Calculations on RuCoAl₂ in Cmmm, no. 65 with DFT (PBEsol) yield an elastic Debye temperature of 579.7 K.